Task: estimate the PBE+D3(BJ) result for a sheet of PtAsBr (P3m1) (4 layers).
Answer: cleavage energy Ecl 0.52 J m⁻²

Task: estimate the PBE+D3(BJ) result for a sheet of TaSnSe4 (P2/m) (2 layers).
Answer: cleavage energy Ecl 0.45 J m⁻²

Task: estimate the PBE+D3(BJ) result for a two-dimensional crystal of monoclinic SnPtS₂Se₂ (Pm) (1-layer-thick film).
Answer: cleavage energy Ecl 0.46 J m⁻²

Task: estimate the DFT (LDA) result for a two-dimensional crystal of rhombohedral WSSe (R3m) (1-layer-thick film).
Answer: cleavage energy Ecl 0.22 J m⁻²

Q: What does optB88-vdW give for a sheet of SnPtSe4 (P2/m) (2 layers)?
A: The cleavage energy Ecl is 0.41 J m⁻².

Task: estimate the PBE+D3(BJ) result for a two-dimensional crystal of rhombohedral NbSSe (R3m) (1-layer-thick film).
Answer: cleavage energy Ecl 0.58 J m⁻²

Task: estimate the r²SCAN+D3(BJ) result for a two-dimensional crystal of monoclinic SbGaSe₂Te (Cm) (2-layer slab).
Answer: cleavage energy Ecl 0.33 J m⁻²

Task: estimate the PET-MAD-S 1.6+D3(BJ) (machine-learned potential) result for a two-dimensional crystal of 4H-PbI₂ (2-layer slab).
Answer: cleavage energy Ecl 0.19 J m⁻²

Task: estimate the PBE+D3(BJ) result for a two-dimensional crystal of monoclinic ordered Hf₀.₇₅Zr₀.₂₅Se₁.₇₅Te₀.₂₅ (Cm) (2-layer slab).
Answer: cleavage energy Ecl 0.45 J m⁻²

Q: What does DFT (LDA) give for a two-dimensional crystal of monoclinic WSeTe (Pm) (2-layer slab)?
A: The cleavage energy Ecl is 0.30 J m⁻².

Q: What does PET-OMAD-S+D3(BJ) (machine-learned potential) give for a two-dimensional crystal of rhombohedral Sb₂STe₂ (R3m) (1-layer-thick film)?
A: The cleavage energy Ecl is 0.77 J m⁻².

Q: What does DFT (LDA) give for a two-dimensional crystal of orthorhombic PbSn₃O₄ (Pmm2) (1-layer-thick film)?
A: The cleavage energy Ecl is 0.48 J m⁻².

Task: estimate the PBE+D3(BJ) result for a two-dimensional crystal of monoclinic PtPdTe₂Se₂ (Pm) (1-layer-thick film).
Answer: cleavage energy Ecl 0.93 J m⁻²

Task: estimate the rev-vdW-DF2 result for a two-dimensional crystal of monoclinic MnFeP₂S₆ (C2) (2-layer slab).
Answer: cleavage energy Ecl 0.33 J m⁻²

Q: What does PBE+D3(BJ) give for a two-dimensional crystal of monoclinic BiSb₃Te₆ (Cm) (2-layer slab)?
A: The cleavage energy Ecl is 0.47 J m⁻².

Q: What does rev-vdW-DF2 give for a two-dimensional crystal of monoclinic MoReS₄ (Pm) (1-layer-thick film)?
A: The cleavage energy Ecl is 0.42 J m⁻².

Task: estimate the PET-OMAD-S+D3(BJ) (machine-learned potential) result for a two-dimensional crystal of monoclinic ordered WS₁.₅Se₀.₅ (Cm) (2-layer slab).
Answer: cleavage energy Ecl 0.95 J m⁻²

Q: What does PET-OMAD-S+D3(BJ) (machine-learned potential) give for a two-dimensional crystal of monoclinic MoSeTe (Cm) (1-layer-thick film)?
A: The cleavage energy Ecl is 0.87 J m⁻².

Task: estimate the PBE+D3(BJ) result for a two-dimensional crystal of 4H-GaSe (1-layer-thick film).
Answer: cleavage energy Ecl 0.30 J m⁻²

Q: What does PBE+D3(BJ) give for a two-dimensional crystal of hexagonal WS₂ (P6₃/mmc) (2-layer slab)?
A: The cleavage energy Ecl is 0.58 J m⁻².

Task: estimate the PBE+D3(BJ) result for a two-dimensional crystal of monoclinic NbW₃S₈ (Cm) (2-layer slab).
Answer: cleavage energy Ecl 0.63 J m⁻²

Task: estimate the vdW-DF-cx result for a two-dimensional crystal of monoclinic ordered W₀.₅Mo₀.₅S₂ (C2/m) (1-layer-thick film).
Answer: cleavage energy Ecl 0.46 J m⁻²

Task: estimate the PET-OMat-S+D3(BJ) (machine-learned potential) result for a sheet of InTe (P63/mmc) (1 layer).
Answer: cleavage energy Ecl 0.31 J m⁻²

Task: estimate the PBE+D3 result for a two-dimensional crystal of monoclinic InSe (4-layer slab).
Answer: cleavage energy Ecl 0.46 J m⁻²

Task: estimate the PET-OMat-S+D3(BJ) (machine-learned potential) result for a two-dimensional crystal of monoclinic ZrSn₂S₆ (C2/m) (1-layer-thick film).
Answer: cleavage energy Ecl 0.33 J m⁻²

Task: estimate the PET-OMAD-S+D3(BJ) (machine-learned potential) result for a sheet of WMoSe4 (Pmma) (1 layer).
Answer: cleavage energy Ecl 0.89 J m⁻²

Task: estimate the PBE+D3(BJ) result for a sheet of BiSbSe2Te (C2/m) (1 layer).
Answer: cleavage energy Ecl 0.41 J m⁻²

Task: estimate the MACE-MPA-0+D3(BJ) (machine-learned potential) result for a two-dimensional crystal of trigonal MoSSe (P3̄m1) (1-layer-thick film).
Answer: cleavage energy Ecl 0.48 J m⁻²

Q: What does PET-OMat-S+D3(BJ) (machine-learned potential) give for a two-dimensional crystal of 1T-HfS₂ (P3̄m1) (2-layer slab)?
A: The cleavage energy Ecl is 0.43 J m⁻².

Q: What does DFT (LDA) give for a sheet of TiMoS4 (Pm) (2 layers)?
A: The cleavage energy Ecl is 0.43 J m⁻².

Q: What does PBE+D3(BJ) give for a sheet of Hf3SeS5 (P31m) (1 layer)?
A: The cleavage energy Ecl is 0.39 J m⁻².

Q: What does r²SCAN+D3(BJ) give for a sheet of In2TeSe (R3m) (1 layer)?
A: The cleavage energy Ecl is 0.25 J m⁻².